r²SCAN run on Na3S8Sc3Zr in R-3m finished: n-type DOS effective mass = 0.98 m_e, NC (300 K) = 2.4e+19 per cm³, energy of the next conduction band above the lowest one = 0.05 eV, valence-band hole effective mass = 0.71 m_e, density of states effective mass of holes = 1.9 m_e, NV (300 K) = 6.5e+19 per cm³
PBEsol + spin-orbit coupling run on hexagonal palladium monotelluride finished: Drude plasma frequency in the a direction = 5.2 eV, plasma energy along the c axis = 6.2 eV
HSE run on Mg4NiGa in I422 (remark: without LO-TO splitting) finished: maximum zone-center phonon frequency (no LO-TO splitting) = 291 cm^-1
r²SCAN run on NiS2Ti in Pnma finished: spectral position of the reflectivity minimum = 520 nm, reflectance R(λ_dip) = 42 %